| compound | space group | case | method | remark | result |
|---|---|---|---|---|---|
| Sr2CrN3 | P-1 | electrons | HSE06 + spin-orbit coupling | - | thermopower S with 1e+18 carriers/cm³ at 900 K -720 uV/K; thermopower S with 1e+19 carriers/cm³ at 900 K -522 uV/K; thermopower S with 1e+20 carriers/cm³ at 900 K -325 uV/K; thermopower S with 1e+21 carriers/cm³ at 900 K -139 uV/K |
| IrBi₂ | P2₁/c, #14 | holes | HSE06 + spin-orbit coupling | - | thermopower S with 1e+18 carriers/cm³ at 900 K 2 uV/K; thermopower S with 1e+19 carriers/cm³ at 900 K 28 uV/K; thermopower S with 1e+20 carriers/cm³ at 900 K 184 uV/K; thermopower S with 1e+21 carriers/cm³ at 900 K 125 uV/K |
| Zn₂SiTe₄ | I4̄2m, #121 | n-type carriers | HSE06 + spin-orbit coupling | - | thermopower S with 1e+18 carriers/cm³ at 900 K -599 uV/K; thermopower S with 1e+19 carriers/cm³ at 900 K -403 uV/K; thermopower S with 1e+20 carriers/cm³ at 900 K -223 uV/K; thermopower S with 1e+21 carriers/cm³ at 900 K -109 uV/K |
| HgC₄N₂H₄Cl₂ | C2/m, #12 | n-type carriers | HSE06 + spin-orbit coupling | - | thermopower S with 1e+18 carriers/cm³ at 900 K -703 uV/K; thermopower S with 1e+19 carriers/cm³ at 900 K -505 uV/K; thermopower S with 1e+20 carriers/cm³ at 900 K -308 uV/K; thermopower S with 1e+21 carriers/cm³ at 900 K -125 uV/K |
| LaPdBi | F-43m | holes | HSE06 + spin-orbit coupling | - | thermopower S with 1e+18 carriers/cm³ at 900 K -2 uV/K; thermopower S with 1e+19 carriers/cm³ at 900 K 44 uV/K; thermopower S with 1e+20 carriers/cm³ at 900 K 130 uV/K |
| rock-salt ErSb | Fm-3m | holes | HSE06 | - | thermopower S with 1e+18 carriers/cm³ at 900 K -13 uV/K; thermopower S with 1e+19 carriers/cm³ at 900 K -13 uV/K; thermopower S with 1e+20 carriers/cm³ at 900 K -11 uV/K; thermopower S with 1e+21 carriers/cm³ at 900 K 12 uV/K |
| Sr₃Ga₂O₆ | I4/mmm, #139 | holes | HSE06 + spin-orbit coupling | - | thermopower S with 1e+18 carriers/cm³ at 900 K 734 uV/K; thermopower S with 1e+19 carriers/cm³ at 900 K 536 uV/K; thermopower S with 1e+20 carriers/cm³ at 900 K 342 uV/K; thermopower S with 1e+21 carriers/cm³ at 900 K 176 uV/K |
| CaO2 | C2/c | electrons | HSE06 + spin-orbit coupling | - | thermopower S with 1e+18 carriers/cm³ at 900 K -776 uV/K; thermopower S with 1e+19 carriers/cm³ at 900 K -578 uV/K; thermopower S with 1e+20 carriers/cm³ at 900 K -380 uV/K; thermopower S with 1e+21 carriers/cm³ at 900 K -188 uV/K |
| V₂Te₂O₉ | Fdd2, #43 | n-type carriers | HSE06 + spin-orbit coupling | The electrons are so heavy that they may hop rather than move in bands, which the calculation assumes | thermopower S with 1e+18 carriers/cm³ at 900 K -817 uV/K; thermopower S with 1e+19 carriers/cm³ at 900 K -618 uV/K; thermopower S with 1e+20 carriers/cm³ at 900 K -420 uV/K; thermopower S with 1e+21 carriers/cm³ at 900 K -222 uV/K |
| Bi₂S₃ | R3̄m, #166 | n-type carriers | r2SCAN + spin-orbit coupling | The undoped crystal's own electrons and holes change the coefficient by 10 μV/K or more up to 10¹⁸ per cm³ at 600 K and up to 10¹⁹ at 900 K, and the second set's often at heavier doping and lower temperature too. Those values hang on the gap, and on giving electrons and holes the same relaxation time. r2SCAN usually makes a gap too narrow. HSE06 gives these bands a gap of 0.61 eV | thermopower S with 1e+18 carriers/cm³ at 900 K -110 uV/K; thermopower S with 1e+19 carriers/cm³ at 900 K -208 uV/K; thermopower S with 1e+20 carriers/cm³ at 900 K -139 uV/K |
| Sr₄SnS₅ | I4, #79 | holes | r2SCAN + spin-orbit coupling | - | thermopower S with 1e+18 carriers/cm³ at 900 K 691 uV/K; thermopower S with 1e+19 carriers/cm³ at 900 K 493 uV/K; thermopower S with 1e+20 carriers/cm³ at 900 K 293 uV/K; thermopower S with 1e+21 carriers/cm³ at 900 K 78 uV/K |
| Ba7Bi4O | C2/m | electrons | HSE06 + spin-orbit coupling | - | thermopower S with 1e+18 carriers/cm³ at 900 K -633 uV/K; thermopower S with 1e+19 carriers/cm³ at 900 K -478 uV/K; thermopower S with 1e+20 carriers/cm³ at 900 K -285 uV/K; thermopower S with 1e+21 carriers/cm³ at 900 K -103 uV/K |